Simulation summary

## HoErAc2O6 (P21/c)
r2SCAN shifted to the HSE06 gap results
n_∞: 1.99
high-frequency relative permittivity: 3.95
index of refraction n for 589 nm light: 2.02
long-wavelength refractive-index anisotropy: 0.030
birefringence Δn at 589 nm: 0.032
V-number: 44

## Cs2VTeSe2 (C2/m)
r2SCAN+rVV10 shifted to the HSE06 gap results
n_∞: 2.19
high-frequency relative permittivity: 4.81
index of refraction n for 589 nm light: 2.46
long-wavelength refractive-index anisotropy: 0.347
birefringence Δn at 589 nm: 0.639
photon energy at which the direct absorption coefficient reaches 1 μm⁻¹: 2.15 eV

## RbKAgF6 (Cm)
r2SCAN shifted to the HSE06 gap results
n_∞: 1.77
high-frequency relative permittivity: 3.13
index of refraction n for 589 nm light: 1.89
long-wavelength refractive-index anisotropy: 0.146
birefringence Δn at 589 nm: 0.279
photon energy at which the direct absorption coefficient reaches 1 μm⁻¹: 2.47 eV

## AgBO2 (I-42d)
r2SCAN shifted to the HSE06 gap results
n_∞: 2.00
high-frequency relative permittivity: 3.98
index of refraction n for 589 nm light: 2.03
long-wavelength refractive-index anisotropy: 0.002
birefringence Δn at 589 nm: 0.002
V-number: 36

## LiSrBrCl2 (P2_1/m)
r2SCAN+rVV10 shifted to the HSE06 gap results
n_∞: 1.68
high-frequency relative permittivity: 2.82
index of refraction n for 589 nm light: 1.70
long-wavelength refractive-index anisotropy: 0.012
birefringence Δn at 589 nm: 0.012
V-number: 43

## BaFe3(PO4)3 (Imma)
r2SCAN+U shifted to the HSE06 gap results
n_∞: 1.79
high-frequency relative permittivity: 3.20
index of refraction n for 589 nm light: 1.86
long-wavelength refractive-index anisotropy: 0.048
birefringence Δn at 589 nm: 0.105
photon energy at which the direct absorption coefficient reaches 1 μm⁻¹: 2.61 eV

## Li2CeMnS4 (Imma)
r2SCAN shifted to the HSE06 gap results
n_∞: 2.68
high-frequency relative permittivity: 7.19
index of refraction n for 589 nm light: 2.84
long-wavelength refractive-index anisotropy: 0.156
birefringence Δn at 589 nm: 0.717
photon energy at which the direct absorption coefficient reaches 1 μm⁻¹: 1.35 eV

## Rb2LiPS4 (P-1)
r2SCAN+rVV10 shifted to the HSE06 gap results
n_∞: 1.96
high-frequency relative permittivity: 3.83
index of refraction n for 589 nm light: 2.01
long-wavelength refractive-index anisotropy: 0.010
birefringence Δn at 589 nm: 0.011
V-number: 24

## Ba2CaRhO6 (Fm-3m)
r2SCAN shifted to the HSE06 gap results
n_∞: 2.67
high-frequency relative permittivity: 7.11
index of refraction n for 589 nm light: 2.49
photon energy at which the direct absorption coefficient reaches 1 μm⁻¹: 1.67 eV
computed excess of the optical onset over the energy gap: 0.55 eV
photon energy at which the direct absorption coefficient reaches 10 μm⁻¹: 1.79 eV

## Ba(BF4)2 (R-3m)
r2SCAN shifted to the HSE06 gap results
n_∞: 1.41
high-frequency relative permittivity: 1.99
index of refraction n for 589 nm light: 1.41
long-wavelength refractive-index anisotropy: 0.004
birefringence Δn at 589 nm: 0.004
V-number: 130

## BiCuOS (C2221)
r2SCAN shifted to the HSE06 gap results
n_∞: 2.73
high-frequency relative permittivity: 7.43
index of refraction n for 589 nm light: 3.03
long-wavelength refractive-index anisotropy: 0.065
birefringence Δn at 589 nm: 0.169
photon energy at which the direct absorption coefficient reaches 1 μm⁻¹: 2.24 eV

## mcbirneyite (copper(II) orthovanadate)
r2SCAN shifted to the HSE06 gap results
n_∞: 2.18
high-frequency relative permittivity: 4.75
index of refraction n for 589 nm light: 2.28
long-wavelength refractive-index anisotropy: 0.272
birefringence Δn at 589 nm: 0.322
V-number: 15

## Bi2MnSe4 (manganese bismuth selenide) (C2/m)
r2SCAN+rVV10 shifted to the HSE06 gap results
n_∞: 3.70
high-frequency relative permittivity: 13.7
index of refraction n for 589 nm light: 5.01
long-wavelength refractive-index anisotropy: 0.081
birefringence Δn at 589 nm: 0.569
photon energy at which the direct absorption coefficient reaches 1 μm⁻¹: 1.75 eV

## Sr3YCoO6 (R-3c)
r2SCAN+U shifted to the HSE06 gap results
n_∞: 1.98
high-frequency relative permittivity: 3.92
index of refraction n for 589 nm light: 2.03
long-wavelength refractive-index anisotropy: 0.086
birefringence Δn at 589 nm: 0.096
V-number: 29

## scheelite-type calcium molybdate
r2SCAN shifted to the HSE06 gap results
n_∞: 2.06
high-frequency relative permittivity: 4.23
index of refraction n for 589 nm light: 2.11
long-wavelength refractive-index anisotropy: 0.061
birefringence Δn at 589 nm: 0.066
V-number: 29
experiment: refractive index 1.97 (powellite, at 589 nm, single listed index), size of the birefringence 0.011 (powellite, at 589 nm)

## Cs3Pb2I3Br4 (Immm)
r2SCAN+rVV10 shifted to the HSE06 gap results
n_∞: 2.05
high-frequency relative permittivity: 4.20
index of refraction n for 589 nm light: 2.25
long-wavelength refractive-index anisotropy: 0.140
birefringence Δn at 589 nm: 0.317
photon energy at which the direct absorption coefficient reaches 1 μm⁻¹: 2.38 eV

## LaPuCd2As2O2 (P4mm)
r2SCAN shifted to the HSE06 gap results
n_∞: 3.00
high-frequency relative permittivity: 8.99
index of refraction n for 589 nm light: 3.42
long-wavelength refractive-index anisotropy: 0.025
birefringence Δn at 589 nm: 0.032
photon energy at which the direct absorption coefficient reaches 1 μm⁻¹: 1.88 eV

## SrZrO3 (strontium zirconium oxide) (P4mm)
r2SCAN shifted to the HSE06 gap results
n_∞: 1.96
high-frequency relative permittivity: 3.85
index of refraction n for 589 nm light: 2.00
long-wavelength refractive-index anisotropy: 0.003
birefringence Δn at 589 nm: 0.003
V-number: 39

## AuPO4 (gold(III) phosphate) (C2/c)
r2SCAN shifted to the HSE06 gap results
n_∞: 1.93
high-frequency relative permittivity: 3.72
index of refraction n for 589 nm light: 2.00
long-wavelength refractive-index anisotropy: 0.241
birefringence Δn at 589 nm: 0.268
V-number: 18

## Cs2MgI2Br2 (I4/mmm)
r2SCAN+rVV10 shifted to the HSE06 gap results
n_∞: 1.79
high-frequency relative permittivity: 3.20
index of refraction n for 589 nm light: 1.83
long-wavelength refractive-index anisotropy: 0.020
birefringence Δn at 589 nm: 0.026
V-number: 26

## RuO(SO4) (C2/c)
r2SCAN shifted to the HSE06 gap results
n_∞: 2.86
high-frequency relative permittivity: 8.16
long-wavelength refractive-index anisotropy: 2.114
birefringence Δn at 589 nm: 4.648
photon energy at which the direct absorption coefficient reaches 1 μm⁻¹: 2.30 eV
computed excess of the optical onset over the energy gap: 0.14 eV

## Ac3Ta2O2N5 (I4/mmm)
r2SCAN shifted to the HSE06 gap results
n_∞: 2.83
high-frequency relative permittivity: 8.01
index of refraction n for 589 nm light: 2.92
long-wavelength refractive-index anisotropy: 0.353
birefringence Δn at 589 nm: 0.261
photon energy at which the direct absorption coefficient reaches 1 μm⁻¹: 1.50 eV

## PbCPH6Cl3 (Pm)
r2SCAN shifted to the HSE06 gap + spin-orbit coupling results
n_∞: 1.99
high-frequency relative permittivity: 3.97
index of refraction n for 589 nm light: 2.18
long-wavelength refractive-index anisotropy: 0.073
birefringence Δn at 589 nm: 0.109
photon energy at which the direct absorption coefficient reaches 1 μm⁻¹: 2.09 eV

## Ca2VO3 (P-3m1)
r2SCAN+U shifted to the HSE06 gap results
n_∞: 2.03
high-frequency relative permittivity: 4.10
index of refraction n for 589 nm light: 2.09
long-wavelength refractive-index anisotropy: 0.062
birefringence Δn at 589 nm: 0.081
V-number: 20

## Ag5Hg4P8Cl5 (C2/m)
r2SCAN shifted to the HSE06 gap results
n_∞: 2.67
high-frequency relative permittivity: 7.14
index of refraction n for 589 nm light: 2.92
long-wavelength refractive-index anisotropy: 0.220
birefringence Δn at 589 nm: 0.351
photon energy at which the direct absorption coefficient reaches 1 μm⁻¹: 2.55 eV

## LiIn2S3Br (R-3m)
r2SCAN shifted to the HSE06 gap results
n_∞: 2.29
high-frequency relative permittivity: 5.24
index of refraction n for 589 nm light: 2.40
long-wavelength refractive-index anisotropy: 0.033
birefringence Δn at 589 nm: 0.038
photon energy at which the direct absorption coefficient reaches 1 μm⁻¹: 3.48 eV

## Li2MnF6 (P-3m1)
r2SCAN+U shifted to the HSE06 gap results
n_∞: 1.61
high-frequency relative permittivity: 2.59
index of refraction n for 589 nm light: 1.64
long-wavelength refractive-index anisotropy: 0.027
birefringence Δn at 589 nm: 0.029
V-number: 35

## NaNpWO4(SO4) (C2)
r2SCAN shifted to the HSE06 gap results
n_∞: 1.90
high-frequency relative permittivity: 3.60
index of refraction n for 589 nm light: 1.94
long-wavelength refractive-index anisotropy: 0.059
birefringence Δn at 589 nm: 0.082
V-number: 21

## KVSbI6 (P312)
r2SCAN+U+rVV10 shifted to the HSE06 gap results
n_∞: 2.28
high-frequency relative permittivity: 5.18
index of refraction n for 589 nm light: 2.49
long-wavelength refractive-index anisotropy: 0.094
birefringence Δn at 589 nm: 0.140
V-number: 6.2

## MnSeS (R3m)
r2SCAN+rVV10 shifted to the HSE06 gap results
n_∞: 4.09
high-frequency relative permittivity: 16.7
index of refraction n for 589 nm light: 4.01
long-wavelength refractive-index anisotropy: 1.195
birefringence Δn at 589 nm: 0.946
photon energy at which the direct absorption coefficient reaches 1 μm⁻¹: 0.89 eV

## FrK3H4 (I4/mmm)
r2SCAN+rVV10 shifted to the HSE06 gap results
n_∞: 1.66
high-frequency relative permittivity: 2.74
index of refraction n for 589 nm light: 1.71
long-wavelength refractive-index anisotropy: 0.013
birefringence Δn at 589 nm: 0.015
V-number: 16

## CsRb2TlBr4 (P2/m)
r2SCAN+rVV10 shifted to the HSE06 gap results
n_∞: 1.74
high-frequency relative permittivity: 3.02
index of refraction n for 589 nm light: 1.78
long-wavelength refractive-index anisotropy: 0.009
birefringence Δn at 589 nm: 0.010
V-number: 26